DFT results

Compound & Space group & Method & Result \\
\hline
TaCoP & Pnma & LDA & unit-cell volume (12 atoms) 145.2 Å³; volume per atom 12.10 Å³ \\
Fe₃TaSe₅ & C2/m & r2SCAN+rVV10 & unit-cell volume 679.3 Å³; number of formula units Z 4 \\
WMoSiGe₃ & Cm & r2SCAN & unit cell volume (12 atoms) 175.5 Å³ \\
tungsten dinitride & P6₃/mmc & r2SCAN & conventional cell volume 57.06 Å³; number of atoms in the cell 6 \\
CuMnCl₄ & I-4 & PBE & unit cell volume 367.8 Å³; number of formula units Z 2; volume per atom 30.65 Å³ \\
Tl₂Hg₃S₄ & C2/c & r2SCAN0 & unit-cell volume (Z = 4) 969.5 Å³ \\
NaTl2PO4 & P21/m & r2SCAN & conventional cell volume (16 atoms) 261.4 Å³; volume per atom 16.34 Å³ \\
Zr2TiCu & P4/mmm & HSE06 & volume of the conventional unit cell 75.38 Å³; number of formula units Z 1 \\
AlInPAs & I2₁2₁2₁ & PBE & volume of the conventional unit cell 396.6 Å³; number of formula units Z 4 \\
Hg₃ZnS₄ & I-42m & r2SCAN & cell volume V 387.3 Å³; number of formula units Z 2 \\
MgZnSSe & P3m1 & PBEsol & unit-cell volume 89.62 Å³; number of atoms in the cell 4 \\
YEr3V4O16 & C222 & PBE+U & cell volume (Z = 2) 649.9 Å³ \\